Computed values

Within r2SCAN, orthorhombic TaCo6Al5 [Cmmm] is found to have an absolute local spin moment on Co including SOC of 0.86 μ_B.